Calculated properties

r2SCAN run on LaCrOS2 [Pnma] finished: CBM effective mass = 1.10 mₑ
r2SCAN run on Sr3Sc(BO3)3 [R-3], at 300 K finished: a-axis lattice thermal conductivity = 1.8 W m-1 K-1, κL,b = 1.8 W m-1 K-1, κ_lat (c axis) = 2.4 W m-1 K-1
r2SCAN+rVV10 and r2SCAN run on PbO [Pmn21] finished: stiffness matrix element C44 = 8.2 GPa, stiffness matrix element C55 = 4.9 GPa, stiffness matrix element C66 = 6.8 GPa
r2SCAN run on Zr2Au2Zn15 [R-3m] finished: distance between nearest zinc atoms = 2.46 angstrom, Au–Zn nearest-neighbor distance = 2.63 angstrom, Zr–Au nearest-neighbor distance = 2.97 angstrom
HSE06 run on Eu(NH3)2Cl2 [C2/m] finished: calculated band gap Eg = 2.83 eV
HSE06 run on K2Li13CuSi4O16 [C2/m] finished: calculated minimum direct band gap = 4.62 eV
HSE06 run on Zn2Ge3O8 [P4332] finished: calculated band gap Eg = 4.58 eV
r2SCAN+SOC run on CaAgP3O9 [P-1], holes (remark: The holes are so heavy that they may hop rather than move in bands, which the calculation assumes) finished: thermopower S with 1e+18 carriers/cm³ at 900 K = 779 uV/K, thermopower S with 1e+19 carriers/cm³ at 900 K = 580 uV/K, thermopower S with 1e+20 carriers/cm³ at 900 K = 382 uV/K, thermopower S with 1e+21 carriers/cm³ at 900 K = 179 uV/K
HSE06 run on SnAu(110) surface [Pm-3m], 7.4 Å film finished: calculated band gap Eg = 0.00 eV [observed: bulk SnAu (B8_1, P63/mmc): band gap 0 eV (a metal, no gap)]
PBEsol+DMFT at 600 K with a fixed double counting, paramagnetic run on TiCuSn [P63mc] finished: band gap of the paramagnetic state from DMFT = 0.0 eV, DMFT mass enhancement 1/Z = 1.28, Sommerfeld coefficient γ per formula unit from DMFT = 5.8 mJ/(mol K²), max. local √⟨m_z²⟩ (DMFT) = 1.72 μ_B, largest dynamically screened local magnetic moment along a single axis in the paramagnetic phase (DMFT) = 0.27 μ_B
r2SCAN run on K3CdCr2Cl9 [P-3m1] finished: Curie temperature TC = 370 K, TMF = 618 K, Curie–Weiss temperature = 618 K, magnon bandwidth W = 151 meV
r2SCAN+rVV10 with HSE06 band edges run on cubic BaSnO3(100) on tetragonal PdS(001) finished: valence-band edge of the film above that of the substrate = -1.28 eV, conduction-band edge of the film above that of the substrate = 0.427 eV
r2SCAN run on GaTi8N4 [I4/m] finished: imaginary part of the interband dielectric function at 3 eV = 14, imaginary part of the interband dielectric function at 5 eV = 8.8
r2SCAN run on wurtzite-derived ZnTiN2 finished: highest polar longitudinal optical phonon frequency = 821 1/cm
r2SCAN run on EuBiVO5 [P-1] finished: abs(CQ) for Bi = 678 MHz, highest zero-field quadrupole resonance frequency of the Bi nuclei = 112 MHz, EFG Vzz (V) = 2.77 ×10²¹ V/m², EFG asymmetry parameter η at the V site = 1, abs(CQ) for V = 3.48 MHz, highest zero-field quadrupole resonance frequency of the V nuclei = 0.665 MHz
r2SCAN+U run on ZnCoO(PO4) [P-1] finished: EFG Vzz (Zn) = -7.29 ×10²¹ V/m², EFG asymmetry parameter η at the Zn site = 0.32, abs(CQ) for Zn = 21.5 MHz, highest zero-field quadrupole resonance frequency of the Zn nuclei = 6.33 MHz, EFG Vzz (P) = 1.51 ×10²¹ V/m², EFG asymmetry parameter η at the P site = 0.87
HSE06 run on Li4OBr2 [I4/mmm], +2.25% uniaxial strain along [110], other dimensions held finished: calculated min. direct gap = 6.066 eV, energy relative to the unstrained structure = 1.738 meV/atom, σ (uniaxial, tension positive) = 1.601 GPa
r2SCAN run on In2Al3PAs4 [I-4m2], at 4 GPa finished: calculated min. direct gap = 1.571 eV
r2SCAN+U run on K2HgUCl6 [R3] finished: NV (300 K) = 2.1e+20 per cm³, splitting between the top valence band and the next same-spin band = 0.03 eV, energy separation between the spin-up and spin-down valence-band maxima = 0.28 eV
r2SCAN+SOC run on weberite-type Na2Te2O7 (remark: The holes are so heavy that they may hop rather than move in bands, which the calculation assumes) finished: 900 K intrinsic carrier concentration = 1.1e+16 per cm³
PET-OMat-S (machine-learned potential) run on In2AsSb [Ima2] finished: ΔEf = -0.16 eV/atom
r2SCAN+U+rVV10 run on K2CdMnCl6 [Fm-3m] finished: energy above the ground-state hull = 48 meV/atom, theoretical density = 2.91 g/cm³
HSE06 run on AlB2Sb3 [P3m1] finished: calculated min. direct gap = 0.642 eV
HSE06 run on BaTe [Pm-3m] finished: calculated minimum direct band gap = 1.71 eV